First-principles data

Within SevenNet-l3i5 (machine-learned potential), Pb₂SeTe in P4/mmm is found to have a volume of the conventional unit cell (4 atoms) of 131.7 Å³ and a volume per atom of 32.93 Å³.
Within r2SCAN+rVV10, Na₃YTi₂Te₆ in C2/m is found to have a cell volume of 679.0 Å³ and a number of atoms in the cell of 24.
HgHF in F4̄3m was studied in r2SCAN, where its conventional cell volume (Z = 4) equals 161.1 Å³.
Within PET-OMat-S (machine-learned potential), VCuI₂F in P2/m is found to have a unit cell volume (Z = 1) of 126.0 Å³ and a volume per atom of 25.19 Å³.
Within HSE12s, Ba₃Mg₂Cu₂P₄ in P3̄m1 is found to have a cell volume of 266.7 Å³, a number of formula units Z of 1 and a volume per atom of 24.24 Å³.
alpha-Sn was studied in PET-MAD-S 1.6 (machine-learned potential), where its cell volume V (8 atoms) equals 285.0 Å³ and its volume per atom equals 35.63 Å³.
Co₃Ni in I4/mmm was studied in PET-OMat-S (machine-learned potential), where its unit cell volume (Z = 4) equals 173.2 Å³.
CuP₂MoSe₆ in C2/c was studied in rev-vdW-DF2, where its volume of the conventional unit cell (40 atoms) equals 904.5 Å³ and its volume per atom equals 22.61 Å³.
Within r2SCAN+rVV10, CH₆CaN₂O₁₀Re₂ in P1̄ is found to have a unit-cell volume of 516.6 Å³ and a number of formula units Z of 2.
ZnZrF₆ in Fm3̄m was studied in PBE, where its cell volume (Z = 4) equals 541.8 Å³.
PaNTe in P4/nmm was studied in r2SCAN+D4, where its unit cell volume equals 131.8 Å³ and its number of atoms in the cell equals 6.
Within r2SCAN, SrBeF4 in I41/amd is found to have a cell volume of 329.5 Å³, a number of atoms in the cell of 24 and a volume per atom of 13.73 Å³.
Ti₂TaMo₂ in R3̄m was studied in r2SCAN, where its conventional cell volume (hexagonal axes) equals 246.2 Å³, its number of atoms in the cell equals 15 and its volume per atom equals 16.41 Å³.
MnInO₃ in P6₃cm was studied in r2SCAN+U, where its unit cell volume (30 atoms) equals 347.4 Å³ and its volume per atom equals 11.58 Å³.
ScGaN₂ in R3̄m was studied in TPSS, where its cell volume V (hexagonal axes) equals 126.6 Å³ and its number of formula units Z equals 3.
Co(OH)₂ in C2/m was studied in r2SCAN+U+rVV10, where its volume of the conventional unit cell (10 atoms) equals 78.90 Å³ and its volume per atom equals 7.890 Å³.
Within r2SCAN+D4, SbS₂₄I₃ in R3m is found to have a unit-cell volume (hexagonal axes, Z = 3) of 2370 Å³ and a volume per atom of 28.21 Å³.
Within PBEsol, TaGeNi₁₂Ga₂ in I4/mmm is found to have a unit cell volume (32 atoms) of 358.7 Å³.
Within PBEsol, RbO3Br in R3m is found to have a volume of the conventional unit cell (hexagonal axes) of 266.3 Å³ and a number of atoms in the cell of 15.
Mo₂P₃ in P6̄m2 was studied in rev-vdW-DF2, where its unit cell volume (5 atoms) equals 77.84 Å³ and its volume per atom equals 15.57 Å³.
trigonal Te in P3₂21 was studied in PBE+D3(BJ), where its unit cell volume (3 atoms) equals 96.08 Å³.
Within r2SCAN+rVV10, NaZnBi in Pnma is found to have a cell volume V (12 atoms) of 298.7 Å³.
Within PBEsol, Li₄Mg in C2/m is found to have a unit cell volume of 202.1 Å³ and a number of atoms in the cell of 10.
KLiHgTe₂ in I4̄m2 was studied in r2SCAN+rVV10, where its unit-cell volume equals 304.1 Å³ and its number of formula units Z equals 2.